First-principles data

[r2SCAN+rVV10] gamma-MnO2 (C2/m) (remark: not the ground state): magnetic moment per formula unit = 3.0 μB
[r2SCAN+SOC] C2CrTa (P4/mmm) (remark: another spin order may be lower): magnetic moment = 2.43 μB per formula unit
[GGA-PBEsol] Al2Co3La (P6/mmm) (remark: another spin order may be lower): total magnetic moment per formula unit = 0.7 μB
[r²SCAN] NaO24TcY11Zr3 (P1) (remark: the magnetic order is undecided): total spin moment = 3.00 μB per formula unit
[HSE] Ba3Tm4O9 (R32) (remark: 4f moments left out): net moment = 0.00 μB/formula unit
[HSE] N11O7ScTi4Zn12Zr (Pm): total moment μ_tot = 0.00 μB per formula unit
[HSEsol] Cs7Ge4Hg4NaTe16 (C2): net magnetic moment = 0.00 μB per formula unit
[r2SCAN+rVV10] Ta2Se (P4/ncc): total spin moment = 0.00 μB/formula unit
[r²SCAN] LuRhF6 (R-3): magnetic moment = 0.00 μB/formula unit
[GGA-PBEsol] hexagonal Si2Ta: magnetic moment = 0.00 μB per formula unit
[vdW-DF3-opt2] B2Co3Y (P6/mmm): magnetic moment = 0.00 μB per formula unit
[r²SCAN] AsFe2 (Amm2): net magnetic moment = 1.79 μB/formula unit
[DFT-LDA] CsCl-type CoSi (Pm-3m): total spin moment = 0.19 μB/formula unit
[r²SCAN] Nb2O6Sn (Pbcn): magnetic moment = 0.00 μB per formula unit
[r2SCAN+rVV10] Hg2InLiTe4 (I-42m): net moment per formula unit = 0.00 μB
[PBE+U] Eu3Fe4Ge4 (Immm) (remark: another spin order may be lower): magnetic moment per formula unit = 11.1 μB
[r²SCAN] CoSnY (P-62m): net magnetic moment = 0.00 μB per formula unit
[PBE+D3(BJ)] NbW2ReS8 (P3m1) (remark: doubtful; another spin order may be lower): total magnetic moment = 0.51 μB/formula unit
[r²SCAN] La2ScAlO6 (P21/c): magnetic moment = 0.00 μB/formula unit
[r2SCAN+rVV10] BeMn2Ni (Pmma): total spin moment = 0.00 μB/formula unit
[B3LYP] Ba3NiO9Ta2 (P-3m1) (remark: in its own antiferromagnetic order): total moment μ_tot = 0.00 μB per formula unit
[r2SCAN+rVV10] BaSb2Sn (I4/mcm): magnetic moment = 0.00 μB per formula unit
[r²SCAN] Ba4V7O16 (I-43m) (remark: another spin order may be lower): magnetic moment per formula unit = 10.99 μB
[r²SCAN] Cs3Ti8O16 (C2/m) (remark: the magnetic order is undecided): total spin moment = 3.00 μB/formula unit